First-principles data

* YSc3In2N6 (Amm2): rSCAN volume of the unit cell (Z = 2) 297.9 Å³
* Ta3Os2Si3 (Cmcm): DFT-r2SCAN unit cell volume (Z = 4) 481.6 Å³
* Ir: GFN1-xTB (tight binding) unit cell volume 60.94 Å³, number of atoms in the cell 4
* PbBeZn2Se4 (P3m1): PET-OMat-S+D3(BJ) (machine-learned potential) volume of the conventional unit cell (8 atoms) 191.4 Å³
* MgAgZn (Imma): DFT-HSE06 volume of the unit cell (Z = 4) 214.9 Å³
* Sr2ZrTiO6 (P4mm): DFT-r2SCAN unit cell volume 131.9 Å³, number of formula units Z 1
* La3BeSbS7 (P63): DFT-r2SCAN unit cell volume (Z = 2) 576.7 Å³
* hcp Al (P63/mmc): DFT-r2SCAN unit cell volume 31.92 Å³, number of atoms in the cell 2
* CaAgCuSi2 (I-4m2): DFT-HSE06 volume of the unit cell 178.4 Å³, number of atoms in the cell 10, volume per atom 17.84 Å³
* CsCl-type TaRu: DFT-r2SCAN unit cell volume (2 atoms) 31.56 Å³, volume per atom 15.78 Å³
* Mg5TaO6 (C2/m): DFT-r2SCAN (remark: doubtful: a missing or small moment may come from starting with too little spin, or none) volume of the conventional unit cell 236.5 Å³, number of atoms in the cell 24
* BaZnSiO4 (Cm): DFT-r2SCAN cell volume V (14 atoms) 219.1 Å³
* CuSnO3 (R-3): DFT (LDA) cell volume (hexagonal axes) 327.6 Å³, number of atoms in the cell 30, volume per atom 10.92 Å³
* Co2Pt3Ni4 (C2/m): PET-OMat-S (machine-learned potential) conventional cell volume (18 atoms) 226.0 Å³
* IrNi4 (I4/m): DFT-PBEsol unit-cell volume 111.3 Å³, number of formula units Z 2, volume per atom 11.13 Å³
* BaB2C8 (Amm2): DFT-HSE06 cell volume (22 atoms) 295.7 Å³